With r²SCAN, we obtain for NbNi<sub>6</sub>Zn<sub>5</sub> (P2/m) an elastic constant (C11) of 291 GPa, an elastic constant (C12) of 148 GPa, an elastic constant (C13) of 80.2 GPa, an elastic constant (C22) of 241 GPa, an elastic constant (C23) of 136 GPa and an elastic constant (C33) of 309 GPa.
With PBEsol, we obtain for CrMo<sub>3</sub> (Immm) (+2% biaxial strain in the (001) plane, other dimensions held) a lowest optical phonon at the zone centre (negative if imaginary) of 125.2 cm⁻¹.
With r²SCAN, we obtain for ErHo<sub>2</sub>Na<sub>3</sub>S<sub>6</sub> (C2/m) an electron effective mass of 0.54 electron masses.
With r2SCAN with HSE06 band edges, we obtain for F on S's site in AgPbAsS3 (P21/c) (site 4e at 0.28 0.05 0.16) (remark: further charges may be stable) a zero phonon line (hole capture at charge -1) of 1.17 eV, a relaxation energy (hole capture at charge -1) of 0.49 eV, a mean phonon energy (hole capture at charge -1) of 17 meV, a lower bound on the Huang Rhys factor (hole capture at charge -1) of 29.0, a classical barrier to nonradiative capture (hole capture at charge -1) of 0.24 eV and an emission peak if radiative (hole capture at charge -1) of 0.68 eV.